DFT results

Crystal; Space group; Method; Result
Ca4Nb2O9; P21/c; r2SCAN shifted to the HSE06 gap; "refractive index at 589 nm (nearly perpendicular to the ab plane) 2.05; refractive index at 589 nm (at 4° from a) 2.08; refractive index at 589 nm (along b) 2.10"
C₁₀H₂₀O₇; P-1, triclinic; r2SCAN+rVV10 shifted to the HSE06 gap; "refractive index at 589 nm (at 22° from a) 1.59; refractive index at 589 nm (at 26° from b) 1.61; refractive index at 589 nm (at 32° from c) 1.62"
Cd₂K₁₁Sb₅; P-1, triclinic; r2SCAN+rVV10 shifted to the HSE06 gap; "refractive index at 589 nm (at 14° from c) 3.07; refractive index at 589 nm (at 27° from b) 3.21; refractive index at 589 nm (nearly perpendicular to the bc plane) 3.48"
BrFrI₂Pb; P4/mmm, tetragonal; r2SCAN shifted to the HSE06 gap + spin-orbit coupling; "refractive index at 589 nm (across c) 2.86; refractive index at 589 nm (along c) 2.50"
OSb₂Sr₂Zn₂; P6₃/mmc, hexagonal; r2SCAN shifted to the HSE06 gap; "refractive index at 589 nm (across c) 3.90; refractive index at 589 nm (along c) 2.97"
GeIrMgO₆; P-31c, trigonal; r2SCAN shifted to the HSE06 gap; "refractive index at 589 nm (across c) 4.18; refractive index at 589 nm (along c) 3.34"
SrLaMnNbO6; Pc; r2SCAN+U shifted to the HSE06 gap; "refractive index at 589 nm (at 12° from c) 2.18; refractive index at 589 nm (at 3° from b) 2.19; refractive index at 589 nm (at 23° from a) 2.20"
CuP2O6; C2/c; r2SCAN shifted to the HSE06 gap; "refractive index at 589 nm (at 16° from c) 1.63; refractive index at 589 nm (along b) 1.66; refractive index at 589 nm (at 37° from a) 1.70"